Calculated properties

compound	space group	case	method	remark	result	measured
HfTiSnO6	P42nm	-	r²SCAN	-	bulk modulus B0 222 GPa	-
(01-11) Ir2In3 surface	P-3m1	-	r²SCAN	-	surface energy σ 1.08 J m-2	-
chalcopyrite MgGeAs2	-	-	r²SCAN	signs depend on the cell's orientation	Pockels tensor component r63 -4.40 pm/V; Pockels tensor component r41 -4.11 pm/V	-
MoCrMn	Imma	-	r²SCAN	-	asymptotic Curie temperature -461 K	-
Li2CuNpSe4	P2/m	-	r²SCAN	-	magnetisation μ0M 0.14 T; DOS spin polarization at EF 61 %	-
Cs2Li2TiO4	P-1	-	r²SCAN	-	first-neighbor distance r(Ti–O) 1.79 angstrom; first-neighbor distance r(Li–O) 1.88 angstrom; first-neighbor distance r(Cs–O) 2.93 angstrom	-
cubic SrVO3	Pm-3m	-	HSE	-	calculated smallest direct gap 2.26 eV	-
ZnPdNiIn	F-43m	-	HSE	-	single-crystal elastic constant C44 58.98 GPa; Poisson's ratio νH in the Hill approximation 0.424	-
Ti3Sn7O20	Cmmm	-	MPB, on r²SCAN with the gap of HSE06	-	minimum waveguide pitch (two guides, λ = 633 nm) 930 nm	-
zinc-blende InP	F-43m	+2.4% shear strain between [110] and [001]	HSE	-	calculated direct band gap 1.305 eV	unstrained InP (F-43m): band gap = 1.35 eV (300 K)
Mn3Cu2Zn3	Immm	-	r²SCAN	-	calculated density 7.459 g/cm³; average nearest-neighbour interatomic distance 2.590 angstrom; unit-cell edge length a 3.736 angstrom; lattice parameter b 3.898 angstrom; lattice constant c 14.92 angstrom; ⟨d⟩ from the Mn site to its 14 NNs 2.833 angstrom	-
CsCdTlCl6	P312	-	r²SCAN50+SOC	-	calculated E_gap 6.50 eV	-
SrHfZrIr2	I-4m2	-	r²SCAN	-	bulk modulus B0 119 GPa	-
Sr3Bi2Te2S4	R-3m	-	r²SCAN+rVV10 and r²SCAN	-	position of the strongest infrared absorption band 179 cm⁻¹; integrated intensity of the strongest infrared absorption band 1573 km/mol; total integrated IR intensity 5294 km/mol; highest LO frequency of the IR-active modes 287 cm⁻¹	-
Cu2CdGeSe2S2	C2	holes	r²SCAN with spin–orbit coupling	The undoped crystal's own electrons and holes change the coefficient by 10 μV/K or more up to 10¹⁸ per cm³ at 600 K and up to 10¹⁹ at 900 K, and the second set's often at heavier doping and lower temperature too. Those values, of which some even have their sign reversed, hang on the gap, and on giving electrons and holes the same relaxation time. r2SCAN usually makes a gap too narrow. HSE06 gives these bands a gap of 1.18 eV	(S²σ/τ)_max at room temperature 16 ×10¹⁰ W/(m K² s); (S²σ/τ)_max at T = 600 K 46 ×10¹⁰ W/(m K² s); (S²σ/τ)_max at T = 900 K 72 ×10¹⁰ W/(m K² s)	-
GdSi on Si(001), with segregated H	-	-	r²SCAN with HSE06 band edges	this method failed its lab check; 4f levels left out	ΦBn 0.29 eV; ΦBp 0.83 eV	-
CaPdSn4	Cmmm	-	r²SCAN	-	partial DOS of Ca 3d states at EF per eV and Ca atom 0.29; partial DOS of Pd 4d states at EF per eV and Pd atom 0.16; partial DOS of Sn 5s states at EF per eV and Sn atom 0.065; partial DOS of Sn 5p states at EF per eV and Sn atom 0.36	-
LaIr2Si2N	I4/mmm	-	r²SCAN	-	calculated E_gap with SO coupling 0.00 eV	-
Ag2GeSn	P4/mmm	-	GGA-PBEsol	-	resistivity–mean free path product in the basal plane 8.796 10⁻¹⁶ Ω m²; bulk resistivity × MFP, c direction 10.72 10⁻¹⁶ Ω m²; Poisson's ratio νH in the Hill approximation 0.450; polycrystalline P-wave velocity 3.347 km s⁻¹; S-wave velocity of the polycrystalline material 1.006 km s⁻¹; Debye temperature ΘD from the average sound velocity 127.5 K	-
URuGa5	P4/mmm	-	r²SCAN	-	V/N 18.1 Å³ per atom	-
Ca3Cu2Zn2P4	P-3m1	-	HSE06 with spin–orbit coupling	-	intrinsic Saa(600 K) 333 uV/K; intrinsic Saa(900 K) 218 uV/K; Sc (undoped, 600 K) -600 uV/K; Sc (undoped, 900 K) -496 uV/K	-
Ca3Zn9Si2	Immm	-	r²SCAN	-	V/N 17.9 Å³ per atom	-
VWO4	P-1	-	r²SCAN+U	-	net spin moment 0.00 Bohr magnetons per atom	-
VNi3Ga2	P4/mmm	-	r²SCAN	-	ε2^inter(0.5 eV) 88; ε2^inter(0.75 eV) 53; ε2^inter(1 eV) 30; ε2^inter(1.25 eV) 21; ε2^inter(1.5 eV) 16; ε2^inter(2 eV) 17	-
ZrSe3	P21/m	-	r²SCAN+rVV10	-	mean force-constant self-term for Zr 198 N/m; mean force-constant self-term for Se 125 N/m	-
RbBaDyBr6	P-31c	-	r²SCAN+rVV10	-	barycentre of the filled part of the Br 4p band referenced to the valence band edge Ev -1.01 eV	-
Hf3Pt2Se10	C2/m	-	GAM	-	CBM effective mass 0.55 m0	-
tetragonal ZrO2(001) on top of cubic GeTe(100)	-	-	r²SCAN+rVV10 with HSE06 band edges	-	valence-band edge of ZrO2 above that of GeTe -4.57 eV; conduction-band edge of ZrO2 above that of GeTe 0.837 eV	-
Y5GeP4	I4/m	-	r²SCAN	-	bulk modulus B0 85 GPa	-
Sr3Bi2O8	R-3m	-	GGA-PBEsol	-	V/N 16.7 Å³ per atom	-
Mg5ZnO6	C2/m	Li_Mg center, Wyckoff position 4g (0, 0.33, 0)	r²SCAN with HSE06 band edges	further charges may be stable	E_ZPL (electron capture, initial charge 0) 4.38 eV; Franck–Condon shift for electron capture at charge 0 0.95 eV; avg. phonon energy (e⁻ capture at q = 0) 72 meV; lower bound to the Huang-Rhys S factor for electron capture at a centre in charge state 0 13.1; classical CC-diagram barrier to nonradiative electron trapping by a defect of charge 0 3.09 eV; peak photon energy emitted if electron capture by the 0 charge state is radiative 3.43 eV	-
SrAuScTe3	P21/m	-	HSE06 with spin–orbit coupling	-	conductivity-to-relaxation-time ratio (undoped, most conductive direction, 300 K) 3e-05 ×10¹⁸ per Ω m s; conductivity-to-relaxation-time ratio (undoped, most conductive direction, 600 K) 0.021 ×10¹⁸ per Ω m s; conductivity-to-relaxation-time ratio (undoped, most conductive direction, 900 K) 0.23 ×10¹⁸ per Ω m s; undoped conductivity-to-relaxation-time ratio in the second most conductive principal direction at room temperature 1.7e-05 ×10¹⁸ per Ω m s; undoped conductivity-to-relaxation-time ratio in the second most conductive principal direction at 600 K 0.012 ×10¹⁸ per Ω m s; undoped conductivity-to-relaxation-time ratio in the second most conductive principal direction at 900 K 0.15 ×10¹⁸ per Ω m s	-